Compound  Symmetry  Functional  Result
MoO8V3  #12  r²SCAN  conventional cell volume 244.8 Å³; number of atoms in the cell 24
TaMo8  I4/mmm  r²SCAN  volume of the conventional unit cell (Z = 2) 286.6 Å³; volume per atom 15.92 Å³
CaMgIn4Sn2  P4/mmm  r²SCAN  cell volume V 203.4 Å³; number of atoms in the cell 8
B2BaF10Sr  #44  PET-MAD-S 1.6+D3(BJ) (machine-learned potential)  volume of the unit cell 359.2 Å³; number of formula units Z 2; volume per atom 12.83 Å³
ScClI2  C2/m  r²SCAN+D3(BJ)  unit-cell volume (Z = 4) 573.1 Å³; volume per atom 35.82 Å³
NaPdAu3C6N6  P312  r²SCAN  volume of the conventional unit cell 284.7 Å³; number of atoms in the cell 17; volume per atom 16.74 Å³
Ni3O4Zn  #221  r²SCAN+U  cell volume V (Z = 1) 74.32 Å³
La7Mg  #225  r²SCAN  conventional cell volume (32 atoms) 1120 Å³; volume per atom 34.99 Å³